First-principles data

At the r2SCAN level, AcMn2As2 [No. 139] shows a volume of the unit cell (Z = 2) of 216.4 Å³.

According to PET-OMAD-S (machine-learned potential), SrGa4 [I4/mmm] has a unit cell volume (Z = 2) of 205.5 Å³.